Compound; Space group; Theory; λe-ph
AlTi4N3; P63/mmc; linear response in r2SCAN; 0.12